r2SCAN meta-GGA gives La2O13Pa4 (C2/m) a calculated density of 9.44 g/cm³ and a cohesive energy per atom of 7.54 eV/atom.
linear response in PBEsol predicts that CsCl-type LiPb has a total EPC strength of 0.81.
r2SCAN+U gives Cs3NiO6 (P-1) a calculated density of 4.02 g/cm³ and an E_compound − E_competing phases of 21 meV atom⁻¹.
HSE06 hybrid DFT gives BaO6PbZr2 (R3) a calculated band gap of 4.86 eV.
PET-OMAD-S+D3(BJ) (machine-learned potential) gives a sheet of W3S3TeSe2 (Cm) (2 layers) an energy of cleavage of 0.97 J/m2.
DFT (PBEsol) predicts that NaCl-type BrNa (biaxial ε_∥ = -0.5%, (110) plane) has a calculated band gap of 4.05 eV. When unstrained BrNa (Fm-3m) is measured, the band gap is 7.4 eV.
DFT (PBE) gives AlNb3 (Immm) (with the lattice vectors of Mo3Al) a density of electronic states g(E) within roughly 0.2 eV on either side of the Fermi level of 0.992 states/eV per atom and a ⟨v_F⟩ of 3.445 10⁵ m/s.
r2SCAN, for the best-conducting or the mean polarisation gives AgIBr (P-1) (wavelength: 700, thickness: 10) an energy of the first plasmon for the polarisation of highest conductivity or averaged over polarisations of 3.10 eV.
DFT (PBE) predicts that SrPbSn2O6 (P4/mmm) has a calculated band gap of 1.50 eV.
r2SCAN+rVV10 gives KLi2ThP2 (P-3m1) a frequency of the highest optical mode at q = 0 neglecting LO–TO splitting of 375 cm-1, a frequency of the lowest-lying optical mode of 28 cm-1 and a frequency of K vibrating in phase with its periodic images of 54 cm-1.
r2SCAN+rVV10 predicts that Hg2O (P2_1/c) has a bulk modulus B_0 of 39 GPa.
rev-vdW-DF2 gives NaOSi (P-3m1) a calculated density of 2.38 g/cm³ and an E_compound − E_competing phases of 182 meV atom⁻¹.